First-principles data

compound; space group; theory; result
Nb3Mo(PO4)6; R3; r2SCAN+U; "effective mass of conduction electrons within the a–b plane 6.7 m_e; c-axis electron effective mass 7.2 m_e"
As1 Au2 Cs1 Se4; I222, orthorhombic; r2SCAN+rVV10; "c-axis electron effective mass 0.85 m_e; electron effective mass along the b axis 1.0 m_e; electron effective mass along a 1.4 m_e"
gadolinium scandate; P6₃/mmc, hexagonal; r2SCAN meta-GGA; effective mass of conduction electrons within the a–b plane 0.64 m_e
As2 Hf2 O9; C2/m, monoclinic; r2SCAN meta-GGA; "electron effective mass along the b axis 0.46 m_e; mn* at 4° to the bc-plane normal 0.61 m_e; effective mass of electrons at an angle of 4° to the crystallographic c axis 1.0 m_e"
Ba1 La4 O8 Sr1; Pmc2₁, orthorhombic; r2SCAN meta-GGA; "electron effective mass along a 0.85 m_e; electron effective mass along the b axis 1.1 m_e; c-axis electron effective mass 1.4 m_e"
Cl1 F1 Yb1; P4/nmm, tetragonal; r2SCAN meta-GGA; "effective mass of conduction electrons within the a–b plane 0.51 m_e; c-axis electron effective mass 0.97 m_e"
hexagonal GaTe; P63/mmc; r2SCAN+rVV10; "effective mass of conduction electrons within the a–b plane 0.26 m_e; c-axis electron effective mass 0.30 m_e"
Cs2RbKV2O7; C2/m; r2SCAN meta-GGA; "electron effective mass along the b axis 3.8 m_e; mn* at 20° to the bc-plane normal 4.5 m_e; effective mass of electrons at an angle of 20° to the crystallographic c axis 8.7 m_e"